ZrNi2Sb in P63/mmc by LDA => formation energy from the elements -0.6 eV/atom